Calculated properties

| crystal | symmetry | expt. | theory | remark | formation energy per atom [eV per atom] |
|---|---|---|---|---|---|
| hexagonal SrGaSi | P-6m2, #187 | - | PBEsol | - | -0.51 |
| monoclinic SrCa3Pt | C2, #5 | - | r2SCAN | - | -0.48 |
| triclinic C6H10CuN8O6 | P-1, #2 | - | r2SCAN+rVV10 | - | -0.62 |
| orthorhombic H4Hg2N2BrCl | Pmm2, #25 | - | r2SCAN+D3(BJ) | - | -0.42 |
| triclinic TlV2(P2O7)2 | P-1, #2 | - | r2SCAN+U | - | -2.43 |
| hexagonal Zr5Ge3 | P63/mcm, #193 | - | PBEsol | - | -0.88 |
| hexagonal BiHf4S3 | P-6m2, #187 | - | r2SCAN | - | -1.23 |
| orthorhombic Ti20S21 | Pmm2, #25 | - | r2SCAN+rVV10 | - | -1.66 |
| cubic PdNiIn2 | Fm-3m, #225 | - | r2SCAN | - | -0.31 |
| cubic TiNiBe4 | F-43m, #216 | - | r2SCAN | - | -0.26 |
| triclinic Cr5O9 | P-1, #2 | - | r2SCAN+U | - | -2.17 |
| orthorhombic ScInSi2O7 | Imma, #74 | - | r2SCAN | - | -2.91 |
| rhombohedral Hg3MgSTe3 | R3m, #160 | - | MACE-MPA-0 (machine-learned potential) | - | -0.33 |
| CoPa2ZrS5 | Cmc21 | - | r2SCAN | - | -1.64 |
| alpha-GaTe | - | formation enthalpy -78 kJ/mol (298 K, calorimetry) | r2SCAN0 | - | -0.52 |
| Na5Ca2LaN2 | P3m1 | - | vdW-DF-cx | - | -0.55 |
| BaSr2ZrO5 | Immm | - | r2SCAN | - | -3.26 |
| YNiSi3 | Cmmm | - | PBEsol | - | -0.78 |
| Ba3(PO4)2 | R-3m | formation enthalpy -4174 kJ/mol, or -3.328 eV/atom (298.15 K) | r2SCAN | - | -3.15 |
| monoclinic Na3GaS3 | P21/c, #14 | - | r2SCAN | - | -1.23 |
| tetragonal Zr4Rh | I4/m, #87 | - | r2SCAN | - | -0.34 |
| cubic Co12Ni17 | I-43m, #217 | - | r2SCAN | - | 0.06 |
| FeB-type MnB | Pnma, #62 | formation enthalpy -0.39 eV/atom (298 K) | MACE-MPA-0 (a learned potential that was trained on PBE), at its own relaxed structure and not DFT's | - | -0.51 |
| rhombohedral Zn7S2Se2Te3 | R3m, #160 | - | PBEsol+D3(BJ) | doubtful: it includes the strain energy of another functional's geometry | -0.40 |
| tetragonal Cs3Mn2Br2Cl5 | I4/mmm, #139 | - | r2SCAN+U+rVV10 | - | -1.95 |
| NaCl | - | formation enthalpy -413 kJ/mol (NaCl type, 298 K) | optB86b-vdW | - | -2.01 |
| trigonal NbMo5N3 | P3m1, #156 | - | PBEsol | - | -0.45 |
| trigonal RbK3Na2As2 | P3m1, #156 | - | r2SCAN+rVV10 | - | -0.50 |
| tetragonal LaCoBN | P4/nmm, #129 | - | r2SCAN | - | -0.98 |
| rhombohedral PbCd2HfO6 | R3, #146 | - | r2SCAN | - | -1.93 |
| tetragonal Cs2Mg2PBi | P4mm, #99 | - | LDA | - | -0.67 |
| monoclinic K3Nb2AsSe11 | Cc, #9 | - | r2SCAN | - | -0.86 |